Calculations on Co2ZnSn [Fm-3m] (+1.6% isotropic strain within the (110) plane) with HSE06 (remark: doubtful) yield a strain energy Es of 3.574 meV/atom and a ⟨σ∥⟩ (tension positive) of 2.120 GPa.
With rigid-ion Morse (force field), we obtain for Ba2SnTiO6 [Fm-3m] (uniaxially strained by -3% along [110]) a strain energy Es of 9.435 meV/atom and an applied uniaxial stress (σ > 0 for tension) of -7.676 GPa.
With rVV10, we obtain for Sc2GeSb2Te7 [P-3m1] (+2% biaxial strain in the (0001) plane) a strain energy Es of 5.537 meV/atom and a ⟨σ∥⟩ (tension positive) of 1.354 GPa.
With SG4, we obtain for In6P3AsSb2 [P3m1] (uniaxially strained by -0.5% along [1-100]) a strain energy Es of 0.074 meV/atom and an applied uniaxial stress (σ > 0 for tension) of -0.241 GPa.
Calculations on KRb3Ag4Se4 [I4mm] (+5.4% shear strain between [001] and [110]) with MACE-MPA-0 (machine-learned potential) yield a strain energy Es of 2.348 meV/atom and a shear stress component of 0.499 GPa.
Calculations on ordered Ga0.5Al0.5N [Pmmn] (-2% isotropic strain within the (100) plane) with vdW-DF-C09 yield a strain energy Es of 13.85 meV/atom and a ⟨σ∥⟩ (tension positive) of -12.70 GPa.
With PBEsol, we obtain for Ba3In2O6 [I4/mmm] (+2% strain along [110], no Poisson relaxation) a strain energy Es of 3.881 meV/atom and an applied uniaxial stress (σ > 0 for tension) of 3.576 GPa.
With PET-OMat-S (machine-learned potential), we obtain for scheelite-type YVO4 [I41/a] (+1.2% isotropic strain within the (100) plane) a strain energy Es of 2.137 meV/atom and a ⟨σ∥⟩ (tension positive) of 2.321 GPa.
With MACE-MPA-0 (machine-learned potential), we obtain for WN [Pm-3m] (+2% biaxial strain in the (001) plane) a strain energy Es of 15.77 meV/atom and a ⟨σ∥⟩ (tension positive) of 10.48 GPa.
With PET-MAD-S 1.6 (machine-learned potential), we obtain for TiNbV2N4 [P4/mmm] (+2% isotropic strain within the (110) plane) a strain energy Es of 14.35 meV/atom and a ⟨σ∥⟩ (tension positive) of 11.56 GPa.
With MACE-MPA-0 (machine-learned potential), we obtain for Pd4Cu3Ge [I4/mmm] (-1.2% biaxial strain in the (001) plane) a strain energy Es of 0.101 meV/atom and a ⟨σ∥⟩ (tension positive) of -0.026 GPa.
With PBEsol, we obtain for ordered Mg0.75Hg0.25Te [P-43m] (uniaxially strained by +3% along [001]) a strain energy Es of 2.028 meV/atom and an applied uniaxial stress (σ > 0 for tension) of 0.676 GPa.